Calculated properties

TaAs (P-62m, no. 189)
functional: DFT (PBEsol)
unit cell volume (6 atoms): 117.8 Å³
volume per atom: 19.63 Å³

Ti<sub>3</sub>VCN<sub>3</sub> (P4mm, no. 99)
functional: optB88-vdW
unit cell volume (Z = 1): 76.07 Å³

Sc<sub>2</sub>Ni<sub>6</sub>Si (P-3m1, no. 164)
functional: PET-OMat-S (machine-learned potential)
unit cell volume: 117.7 Å³
number of formula units Z: 1

BaSbO<sub>2</sub>Cl (Cmcm, no. 63)
functional: r2SCAN+D3(BJ)
unit cell volume (20 atoms): 413.0 Å³

Cs2MgSnS4 (I-42m)
functional: r2SCAN meta-GGA
unit cell volume (16 atoms): 483.8 Å³
volume per atom: 30.24 Å³

HfNiCuSi2 (I-4m2)
functional: r2SCAN meta-GGA
unit cell volume: 136.4 Å³
number of atoms in the cell: 10
volume per atom: 13.64 Å³

YMoGe<sub>3</sub> (P6<sub>3</sub>/mmc, no. 194)
functional: r2SCAN meta-GGA
unit cell volume (Z = 2): 189.0 Å³

YRu<sub>2</sub>GeSi (I4mm, no. 107)
functional: SevenNet-0 (machine-learned potential)
unit cell volume (10 atoms): 174.6 Å³

Ba<sub>2</sub>Sr<sub>4</sub>MgIn (P4mm, no. 99)
functional: DFT (PBEsol)
unit cell volume (8 atoms): 357.0 Å³

Ni<sub>2</sub>Ga<sub>2</sub>O<sub>5</sub> (P2, no. 3)
functional: r2SCAN+U
unit cell volume (72 atoms): 713.5 Å³
volume per atom: 9.910 Å³

half-Heusler MgAuSn
functional: r2SCAN meta-GGA
unit cell volume: 266.8 Å³
number of formula units Z: 4

Rh2ZnSi (Fm-3m)
functional: r2SCAN meta-GGA
unit cell volume (16 atoms): 204.6 Å³